First-principles data

formula & symmetry & system & functional & remark & result \\
\hline
tetragonal Ta5Ru intermetallic & P4/mmm & (110) surface, 11.3 Å film & HSEsol+SOC & - & work function Φ 4.80 eV \\
orthorhombic YB3O6 & Ibam & vacant boron site (Va_B), site 4b at 0.5 0 0.25, in the growth that favours it most & r²SCAN with HSE06 band edges & further charges may be stable & E_f(q = -3, EF = E_VBM) 12.04 eV \\
mullite-type Al4Bi2O9 & - & - & DD-r²SCANH with spin-orbit coupling & - & computed band gap 4.95 eV \\
tetragonal ScZr2Rh intermetallic & I4/mmm & - & r2SCAN & - & ε2^inter(0.5 eV) 83; ε2^inter(0.75 eV) 49; ε2^inter(1 eV) 40; ε2^inter(1.25 eV) 28; ε2^inter(1.5 eV) 24; ε2^inter(2 eV) 19 \\
tetragonal AlInP2(100) [zincblende (110)] with a cubic Ge(110) overlayer & - & - & r²SCAN+rVV10 with dielectric-dependent hybrid r²SCAN band edges & not checked against measurements & barrier height for holes going from Ge to AlInP2 1.40 eV; barrier height for electrons going from AlInP2 to Ge -0.36 eV \\
MgTe/CdTe heterojunction, (001) orientation, at the in-plane lattice constant of Cd0.375Mg0.625Te & - & - & HSE06 + spin-orbit coupling & - & barrier height for electrons going from MgTe to CdTe -1.012 eV; barrier height for holes going from MgTe to CdTe -0.706 eV; computed band gap Eg of MgTe 2.980 eV; computed band gap Eg of CdTe 1.262 eV \\
Cs2TcBrCl5 & I4mm & - & r²SCAN+rVV10 & - & cesium electric field gradient (Vzz) -1.04 ×10²¹ V/m²; (Vxx − Vyy)/Vzz at the Cs site 0.28; magnitude of the Cs quadrupole coupling constant 0.086 MHz; highest nuclear quadrupole resonance frequency of cesium 0.018 MHz; technetium electric field gradient (Vzz) 0.98 ×10²¹ V/m²; (Vxx − Vyy)/Vzz at the Tc site 0.00 \\
tetragonal YScRu intermetallic & I4mm & - & r2SCAN & - & ruthenium electric field gradient (Vzz) 6.44 ×10²¹ V/m²; (Vxx − Vyy)/Vzz at the Ru site 0.00; magnitude of the Ru quadrupole coupling constant 71.6 MHz; highest nuclear quadrupole resonance frequency of ruthenium 21.5 MHz \\